Calculated properties

Formula	Symmetry	System	Theory	Remark	Result
hexagonal Pd2Si(11-21) deposited on TiSi2(001) [Fddd], coincidence cell 3	-	-	r²SCAN+rVV10	-	interface separation energy 2.82 J m⁻²; minimum distance across the interface d_min 2.36 angstrom; contact potential difference Φ(Pd2Si) − Φ(TiSi2) 1.43 eV
Al2GaB2P5	Cm	+1.5% uniaxial strain along [010]	HSE	-	cell volume per atom 17 Å³/atom
Cs3In2Cl7	I4/mmm	-	r²SCAN+rVV10	-	bare Drude plasma energy 2.36 eV; lowest of the three principal unscreened plasma energies 0.02 eV; lowest plasmon excitation energy 1.61 eV; interband transition threshold 3.91 eV; width of the transparent region above the plasmon frequency 2.30 eV; solar absorptance of an opaque sample 67 %
Li2TaO3	Immm	-	r²SCAN	-	cell volume per atom 9 Å³/atom
orthorhombic TaWCo6	Pmm2	-	GGA-PBEsol	-	d_max from W to its first coordination shell 2.546 angstrom
Mg5TiAu6	Immm	-	r²SCAN	-	DOS(EF) 0.42 per eV per atom
monoclinic Tl2InPu3O12	C2	-	r²SCAN	-	NV (300 K) 3e+20 cm^-3; energy separation to the next valence band of the same spin 0.02 eV; ΔE to VB top of opposite spin 0.73 eV
orthorhombic Hf2NiC (001)	Cmcm	8.4 Å film	r²SCAN	-	DOS near EF (about ±0.2 eV) 0.652 states/eV per atom
tetragonal Au8In	I4/mmm	-	r²SCAN	-	minimum Au–Au interatomic distance 2.91 angstrom; Au–In nearest-neighbor distance 2.91 angstrom
Rh(111) bonded to C49-structured TiSi2(111)	-	-	r²SCAN+rVV10	-	equilibrium interface separation deq 1.69 angstrom
TaI4	C2/m	-	r²SCAN+rVV10	-	E_hull 9 meV per atom; cohesive energy per atom 3.35 eV/atom; ρ 6.33 g/cm3; formation energy E_f calculated with spin–orbit coupling (SOC) -0.511 eV/atom
tetragonal MgCdGe2As4	I-4	lithium-on-magnesium substitution, in the growth that favours it most	r²SCAN+rVV10 with HSE06 band edges	-	formation energy ΔEf with the Fermi level at the center of the bandgap 0.52 eV
monoclinic Y6GaTe5	C2/m	-	r²SCAN+rVV10	-	DOS(EF) 0.43 per eV per atom
D0a NbNi3	-	+1.6% biaxial strain in the (010) plane	GGA-PBEsol	-	DOS near EF (about ±0.2 eV) 0.654 states/eV per atom; ΔE vs. the undeformed cell 8.008 meV per atom; direction-averaged in-plane stress σip (positive for tension) 6.631 GPa
Y2ZrRh2	Immm	-	r²SCAN	-	width of the hyperbolic region 0.00 eV; mean interband ε″ (800–2500 nm) 45
monoclinic Ca2LaTaO6	P21/c	-	WC	-	directional harmonic mean hole mass ⟨1/mh*⟩⁻¹ 3.106 m0
triclinic C15H10ClFO	P-1	-	r²SCAN+rVV10	-	density of states effective mass for electrons 6.2 m0; effective density of states in the conduction band at 300 K 3.9e+20 cm^-3; CB1–CB2 separation 0.38 eV; hole effective mass mh* 5.3 m0; hole DOS effective mass 4.6 m0; NV (300 K) 2.5e+20 cm^-3
orthorhombic C2N2S2Se	Pnma	+3.6% biaxial strain in the (001) plane, other dimensions held	MACE-MPA-0+D3(BJ) (machine-learned potential)	-	ΔE vs. the undeformed cell 5.963 meV per atom; direction-averaged in-plane stress σip (positive for tension) 1.131 GPa
monoclinic Co3(BO3)(PO4)	Cm	-	PBEsol+DMFT at 600 K	-	magnetic-ion contribution to the states at the poorer edge of the DMFT gap (0 if there is no gap or a wide band sets it) 88 %
tetragonal Zr5GeSb2	I4/mcm	-	r²SCAN	-	bare Drude plasma energy 2.86 eV; lowest of the three principal unscreened plasma energies 2.23 eV; lowest plasmon excitation energy 17.45 eV; solar absorptance of an opaque sample 47 %; luminous transmittance T_lum for a 10 nm thin film 32 %; width of the hyperbolic region 0.00 eV
YBiSe3	P21/m	interstitial Bi	r²SCAN+rVV10 with HSE06 band edges	-	number of unpaired electrons (q = +3) 0.00; number of unpaired electrons (q = +2) 1; number of unpaired electrons (q = +1) 0.00
tetragonal HfZrC2	P4/mmm	-	PBEsol + spin-orbit coupling	-	plasma energy ħω_p 3.1 eV; r.m.s. band velocity at the Fermi level 0.61 ×10⁶ m/s; Allen–Dynes logarithmically averaged phonon energy 41 meV; α²F(ω)/ω-weighted RMS phonon energy 52 meV; λ⟨ω²⟩ 450 meV²; λ-weighted median phonon energy 58 meV
YAgAl4Ge2	R-3m	-	r²SCAN	-	CIE 1976 lightness 78; CIELAB a* (+ red, − green) -4; CIELAB b* 0.00; chroma in the CIE L*a*b* colour space 4
C	Fd-3m	N on C's site next to P on C's site	HSE	-	total magnetic moment in charge state +2 0 Bohr magnetons; total magnetic moment in charge state +1 1 Bohr magnetons; total magnetic moment in charge state 0 0 Bohr magnetons
MgNiPdO4	Imma	-	r²SCAN+U	-	E_hull 10 meV per atom; ρ 5.52 g/cm3
I-4 Ni3P(110) on R-3 Y6WO12(10-11)	-	-	r²SCAN+rVV10	this method failed a lab check: work of separation	interface separation energy 1.29 J m⁻²
monoclinic C14H8Cl2O2	P2/c	-	r²SCAN+rVV10	-	splitting of the top two valence bands 0.00 eV
CrZrF6	I4/mmm	-	GW (G0W0@r²SCAN)	-	computed Eg (direct) 5.00 eV; computed band gap including spin-orbit coupling 4.92 eV; Z(VBM) 0.72; quasiparticle residue at the bottom of the conduction band 0.79
rhombohedral CsHoIn2Br6	R3	-	r²SCAN+rVV10 shifted to the HSE06 gap	-	RI at 589 nm (polarization ⊥ c) 2.07; index of refraction along c at a wavelength of 589 nm 2.03
Pt2LiB	P-3m1	-	HSE	-	frequency of the lowest Γ-point optical mode (negative values denote imaginary frequencies) 83.51 cm-1
CsK2P2	C2/m	-	r²SCAN+rVV10	-	minimum P–P interatomic distance 2.16 angstrom; minimum K–K interatomic distance 3.27 angstrom; Cs–K nearest-neighbor distance 3.51 angstrom
orthorhombic WNiPd	Cmcm	-	r²SCAN	-	bare Drude plasma energy 5.53 eV; lowest of the three principal unscreened plasma energies 3.91 eV; lowest plasmon excitation energy 13.82 eV; solar absorptance of an opaque sample 39 %; luminous transmittance T_lum for a 10 nm thin film 14 %; width of the hyperbolic region 0.00 eV